DFT results

compound  symmetry  theory  result
rhombohedral HfH$_{2}$S  R3m  r²SCAN+rVV10  bulk modulus 132 GPa
tetragonal Cu$_{4}$La$_{4}$O$_{4}$Se$_{3}$S  P4mm  DFT-r2SCAN  electron Frohlich coupling 1.53; electron polaron binding 58 meV; electron polaron mass 0.83 m_e; hole Frohlich coupling 1.89; hole polaron binding 72 meV; hole polaron mass 1.3 m_e